Computed values

* Y₈SiTe₄S₃ (#166): r2SCAN+rVV10 colour CIELAB (L*) 64, colour CIELAB (a*) 5, colour CIELAB (b*) 6, colour CIELAB (C*) 8
* ScZr₃Pt₂ (#26): r2SCAN colour CIELAB (L*) 75, colour CIELAB (a*) 1, colour CIELAB (b*) 2, colour CIELAB (C*) 2
* CoGa₂Al₆ (#71): r2SCAN colour CIELAB (L*) 80, colour CIELAB (a*) -2, colour CIELAB (b*) -8, colour CIELAB (C*) 8
* Rh₆In₅Ga (#65): r2SCAN colour CIELAB (L*) 74, colour CIELAB (a*) 2, colour CIELAB (b*) 4, colour CIELAB (C*) 5
* Zr3NbAl12 (P4mm): r2SCAN colour CIELAB (L*) 79, colour CIELAB (a*) 0.00, colour CIELAB (b*) 2, colour CIELAB (C*) 2
* YRuIn3 (Pm-3m): r2SCAN colour CIELAB (L*) 78, colour CIELAB (a*) 0.00, colour CIELAB (b*) 10, colour CIELAB (C*) 10
* BaLaNi₂Ge₄ (#38): r2SCAN colour CIELAB (L*) 71, colour CIELAB (a*) 1, colour CIELAB (b*) 2, colour CIELAB (C*) 2
* Sr₃Cu₂Sn₇ (#65): r2SCAN colour CIELAB (L*) 82, colour CIELAB (a*) 2, colour CIELAB (b*) 4, colour CIELAB (C*) 5
* SrNi2Ge2 (I4/mmm): r2SCAN colour CIELAB (L*) 71, colour CIELAB (a*) -4, colour CIELAB (b*) -4, colour CIELAB (C*) 5
* Rh₃PtSi₂ (#26): r2SCAN colour CIELAB (L*) 77, colour CIELAB (a*) 0.00, colour CIELAB (b*) 3, colour CIELAB (C*) 3
* PdTl2 (I4/mcm): r2SCAN colour CIELAB (L*) 86, colour CIELAB (a*) 2, colour CIELAB (b*) 8, colour CIELAB (C*) 9
* Y₆Al₂CN (#225): r2SCAN colour CIELAB (L*) 76, colour CIELAB (a*) 4, colour CIELAB (b*) -6, colour CIELAB (C*) 7